Q: What does r2SCAN+rVV10 give for triclinic In2SiO5 in P-1?
A: The total spin moment is 0.00 μB/formula unit.

Q: What does PBE give for cubic AuAlCr4S8 in F-43m (remark: other calculations of this phase find no net moment)?
A: The magnetic moment per formula unit is 12.00 μB.

Task: estimate the r²SCAN result for Y2NbRu3 in R-3m (remark: the magnetic order is undecided).
Answer: magnetic moment 0.81 μB per formula unit

Q: What does r²SCAN give for orthorhombic PtSc6S4 in Cmcm?
A: The magnetic moment is 0.00 μB per formula unit.

Task: estimate the r2SCAN+rVV10 result for Ca2Y2Te5 in P-3m1.
Answer: net moment per formula unit 0.00 μB

Task: estimate the r2SCAN+rVV10 result for Cs2CaSnTe4 in I-42m.
Answer: net magnetisation per formula unit 0.00 μB

Q: What does MS2 give for β-Ti3Au?
A: The magnetic moment per formula unit is 0.00 μB.

Q: What does r²SCAN give for cubic Sr3InO in Pm-3m (remark: the magnetic order is undecided)?
A: The net moment is 0.74 μB/formula unit.

Task: estimate the r2SCAN+rVV10 result for cubic OsIn31P32 in P-43m.
Answer: total magnetic moment per formula unit 0.00 μB

Task: estimate the r2SCAN+rVV10 result for triclinic CsHg2PuCl8 in P-1.
Answer: total spin moment 5.00 μB per formula unit

Task: estimate the r2SCAN+rVV10 result for BaAgTeF in P4/nmm.
Answer: net moment per formula unit 0.00 μB

Q: What does r²SCAN give for trigonal Eu2GaGe3 in P-3m1?
A: The magnetic moment is 6.91 μB per formula unit.